orthorhombic K$_2$Cr$_2$S$_5$ (space group Fdd2); DFT (PBE); total spin moment 0.00 μB per formula unit
trigonal V$_5$Ge (space group P$\bar{3}$c1); DFT (r2SCAN); total magnetic moment 0.00 μB per formula unit
Fe2As (space group P4/nmm); rev-vdW-DF2 (remark: in its own antiferromagnetic order); total magnetic moment 0.00 μB per formula unit
orthorhombic Sc$_4$Ni$_3$Si (space group Pmm2); DFT (r2SCAN); total spin moment 0.00 μB per formula unit
Li2BaGeSe4 (space group I-42m); r2SCAN+rVV10; net moment per formula unit 0.00 μB
rhombohedral Sr$_6$Cd$_2$As$_2$Te$_5$ (space group R$\bar{3}$m); r2SCAN+rVV10; total spin moment 0.00 μB/formula unit
β-Mn2V2O7 (space group C2/m); r2SCAN+U; total magnetic moment 10.00 μB per formula unit
monoclinic Fe$_2$TiO$_4$ (space group C2/m); r2SCAN+U; total magnetic moment per formula unit 8.00 μB
trigonal CoCu$_4$In$_3$ (space group P3m1); DFT (PBEsol) (remark: another spin order may be lower); total magnetic moment 1.74 μB per formula unit
Ag2InSbO6 (space group Pn-3); r2SCAN+rVV10 (remark: the magnetic order is undecided); net moment 1.0 μB/formula unit
ScZr2Zn (space group P4mm); DFT (r2SCAN); net magnetic moment 0.51 μB per formula unit
CuSc3O6 (space group R-3); DFT (r2SCAN); magnetic moment per formula unit 0.00 μB
tetragonal AuMnSb (space group P4/nmm); vdW-DF2 (remark: another spin order may be lower); net magnetic moment 3.43 μB/formula unit
tetragonal LiGdGeSiN$_4$ (space group I$\bar{4}$); hybrid DFT (HSE06) (remark: the magnetic order is undecided); total spin moment per formula unit 0.00 μB
ThPtSi (space group P63mc); DFT (r2SCAN); magnetic moment 0.00 μB/formula unit
ZnIn2VO6 (space group P1); r2SCAN+U; net magnetic moment 1.0 μB per formula unit
trigonal Ce$_8$BiTh$_3$O$_{24}$ (space group P$\bar{3}$m1); DFT (r2SCAN) (remark: the magnetic order is undecided); total magnetic moment per formula unit 1.00 μB
Tb7BiO12 (space group Pa-3); hybrid DFT (HSE06) (remark: 4f moments left out); total magnetic moment 0.00 μB per formula unit
tetragonal Fe$_5$Co$_4$Pd (space group P4/m); RPBE (remark: another spin order may be lower); magnetic moment per formula unit 20.91 μB
RhCdSn (space group F-43m); DFT (r2SCAN); magnetic moment 0.00 μB per formula unit
tetragonal U$_2$NBiS$_2$ (space group P$\bar{4}$m2); DFT (PBEsol) (remark: another spin order may be lower); total magnetic moment 4.86 μB per formula unit
trigonal RbFeMo$_2$O$_8$ (space group P$\bar{3}$m1); HSEsol (remark: in its own antiferromagnetic order); net magnetic moment 0.00 μB per formula unit
SrTi2Nb2O6 (space group P4/mmm); DFT (r2SCAN); magnetic moment per formula unit 0.00 μB
hexagonal Mn$_3$Fe$_3$Cd$_2$ (space group P$\bar{6}$m2); DFT (r2SCAN) (remark: another spin order may be lower); magnetic moment 17.46 μB/formula unit
tetragonal TiNbO$_4$ (space group P$\bar{4}$m2); DFT (PBE) (remark: another spin order may be lower); total spin moment 0.94 μB per formula unit
VReSe2Te2 (space group P-6m2); r2SCAN+rVV10 (remark: another spin order may be lower); total magnetic moment 1.59 μB per formula unit
tetragonal Fe$_3$Co$_2$Mn (space group P4/mmm); DFT (PBEsol) (remark: another spin order may be lower); total spin moment 12.27 μB per formula unit
rhombohedral YCo$_2$Zn (space group R3m); DFT (r2SCAN) (remark: another spin order may be lower); total magnetic moment 2.91 μB/formula unit
Si2ON2 (space group Cmc21); hybrid DFT (HSE06); net moment m per formula unit 0.00 Bohr magnetons
Hf6CoRh5 (space group Cmmm); DFT (r2SCAN); total spin moment 0.00 μB per formula unit
cubic Cu$_3$MoTe$_4$ (space group P$\bar{4}$3m); r2SCAN+rVV10; net moment 1.00 μB/formula unit
orthorhombic NaNb$_2$S$_4$ (space group Pmm2); r2SCAN+rVV10; net moment m per formula unit 0.00 Bohr magnetons